We ran GGA-PBEsol on UO3 in Pm-3m and found that its volume of the conventional unit cell (Z = 1) is 70.34 Å³. We ran MACE-MPA-0+D3(BJ) (machine-learned potential) on Kr in P63/mmc and found that its volume of the conventional unit cell (2 atoms) is 100.7 Å³. We ran r²SCAN on Sr7NiSn in I4/mmm and found that its volume of the conventional unit cell is 1616 Å³ and its number of atoms in the cell is 36. When Y3TeS2 in P-3m1 is calculated with GGA-PBEsol, the volume of the conventional unit cell (Z = 1) is 136.6 Å³. We ran r²SCAN+rVV10 on ScZr2SiP2S12Cl in P-1 and found that its volume of the conventional unit cell is 868.3 Å³ and its number of formula units Z is 2. We ran HSE03 on SnCo4Sc5 in P4/mmm (remark: doubtful: it relaxed to a cell whose proportions differ from the given one's by over 8%) and found that its volume of the conventional unit cell (10 atoms) is 177.6 Å³. When Zn3AsCl2Br in Pm is calculated with GGA-PBEsol, the volume of the conventional unit cell is 183.3 Å³ and the number of formula units Z is 1. We ran r²SCAN on Sn8Ni7Cu in P-3m1 and found that its volume of the conventional unit cell (Z = 1) is 274.7 Å³. We ran CHGNet 0.3.0 (machine-learned potential) on Ti2AlN in P63/mmc and found that its volume of the conventional unit cell (8 atoms) is 105.9 Å³. We ran r²SCANh on L21 SnNbNi2 and found that its volume of the conventional unit cell (Z = 4) is 230.2 Å³. We ran r²SCAN on wurtzite AlP in P63mc and found that its volume of the conventional unit cell (Z = 2) is 81.97 Å³. When VTiB6 in Cm is calculated with HSE, the volume of the conventional unit cell is 127.2 Å³ and the number of atoms in the cell is 16. We ran r²SCAN on SrZn2O3 in Immm and found that its volume of the conventional unit cell (12 atoms) is 148.6 Å³. We ran PET-OMat-S (machine-learned potential) on MnFe2CoPt2 in P2/m and found that its volume of the conventional unit cell (6 atoms) is 81.08 Å³. We ran r²SCAN on GaNi2Si3 in R-3m and found that its volume of the conventional unit cell (hexagonal axes, 36 atoms) is 478.4 Å³. We ran r²SCAN on SnSc2Se in R-3m and found that its volume of the conventional unit cell (hexagonal axes) is 276.0 Å³, its number of formula units Z is 3 and its volume per atom is 23.00 Å³. When RbGeO in I4/mmm is calculated with MACE-MPA-0 (machine-learned potential) (remark: doubtful: it relaxed to a cell whose proportions differ from the given one's by over 8%), the volume of the conventional unit cell (12 atoms) is 356.7 Å³. We ran vdW-DF2 on Cd3PbSeTe3 in R3m and found that its volume of the conventional unit cell (hexagonal axes) is 967.1 Å³ and its number of atoms in the cell is 24. We ran HSE06+D3 on CoSi4O10 in P4/ncc and found that its volume of the conventional unit cell is 797.9 Å³, its number of atoms in the cell is 60 and its volume per atom is 13.30 Å³. When HgErRbCl6 in P312 is calculated with r²SCAN+rVV10, the volume of the conventional unit cell is 284.2 Å³ and the number of formula units Z is 1. When SnPd2Ag2Sb in P4mm is calculated with GGA-PBEsol, the volume of the conventional unit cell (6 atoms) is 110.1 Å³. We ran r²SCAN+D3(BJ) on Nb3SeS in Cmcm and found that its volume of the conventional unit cell is 370.0 Å³ and its number of atoms in the cell is 20. When GaZnVHf in F222 is calculated with GGA-PBEsol, the volume of the conventional unit cell is 245.7 Å³ and the number of atoms in the cell is 16. We ran mBEEF on Ba5N2S2 in C2/m and found that its volume of the conventional unit cell (18 atoms) is 543.2 Å³. When Bi4Ir4TeS3 in R3 is calculated with r²SCAN, the volume of the conventional unit cell (hexagonal axes, 36 atoms) is 749.7 Å³. We ran HSE on GaZnON in Pmc21 and found that its volume of the conventional unit cell is 94.08 Å³, its number of atoms in the cell is 8 and its volume per atom is 11.76 Å³. When PaCeRb2S4 in P2/m is calculated with r²SCAN+rVV10, the volume of the conventional unit cell (8 atoms) is 229.3 Å³ and the volume per atom is 28.66 Å³. We ran PBEsol+D3(BJ) on Zn4MgS3Se2 in R3m and found that its volume of the conventional unit cell (hexagonal axes) is 633.0 Å³ and its number of atoms in the cell is 30. When UPtN2Br2 in Pmma is calculated with r²SCAN+rVV10, the volume of the conventional unit cell (Z = 2) is 234.5 Å³ and the volume per atom is 19.54 Å³. We ran GGA-PBEsol on Hg2Cd3SSe4 in R3m and found that its volume of the conventional unit cell (hexagonal axes) is 835.3 Å³, its number of formula units Z is 3 and its volume per atom is 27.84 Å³. When VCuAuAgTe4 in P222 is calculated with r²SCAN, the volume of the conventional unit cell is 236.0 Å³, the number of atoms in the cell is 8 and the volume per atom is 29.50 Å³. When GaPt6Ta in Cmmm is calculated with r²SCAN, the volume of the conventional unit cell (Z = 6) is 737.5 Å³.